DFT results

When B20 MnSi (P2_13) is calculated with revPBE, the magnetic moment is 0.49 Bohr magnetons per atom. In experiments on MnSi (P213), the saturation moment per atom is 0.2 μB (below Curie temperature).
When Cs2NbI6 (Fm-3m) is calculated with PBEsol, the B0 is 12 GPa.
When WAg3Cl8 (C222) is calculated with r²SCAN+U+rVV10, the effective mass of holes in the b direction is 1.1 m0 and the mh* (∥ c) is 2.3 m0.
We ran HSE06 on stannite-type HgCu2SiTe4 and found that its computed bandgap is 0.84 eV.